Calculated properties

| compound | space group | functional | energy of formation [eV per atom] |
|---|---|---|---|
| RaPdI₄ | P2₁/c, monoclinic | r2SCAN+rVV10 | -1.11 |
| Mg₂Co₃Cu | P6₃/mmc, hexagonal | PBE | -0.01 |